Computed values

Calculations on RbCrSe2 (space group R3m, No. 160) with PBEsol+U yield a magnetic moment of 3.0 μB per formula unit.
Calculations on WAlB (space group Cmcm, No. 63) with DFT (PBEsol) yield a magnetic moment per formula unit of 0.00 μB.
Calculations on Cu3SnO5 (space group P63/mmc) with r2SCAN+rVV10 (remark: the magnetic order is undecided) yield a magnetic moment of 1.24 μB per formula unit.
With r2SCAN meta-GGA, we obtain for Nb5Cu4Si4 (space group I4/m, No. 87) a net magnetic moment of 0.00 μB/formula unit.
Calculations on Mn2SbAs (space group P-6m2, No. 187) with DFT (PBE) yield a net magnetic moment per formula unit of 6.01 μB.
Calculations on BaCd2Ge2 (space group I4/mmm, No. 139) with r2SCAN+rVV10 yield a total spin moment of 0.00 μB per formula unit.
With HSE06 hybrid DFT, we obtain for NaHoF4 (space group P3, No. 143) (remark: 4f moments left out) a total magnetic moment of 0.00 μB per formula unit.
Calculations on NpB2Si (space group R-3m, No. 166) with PBEsol+SOC (remark: another spin order may be lower) yield a total magnetic moment of 2.86 μB per formula unit.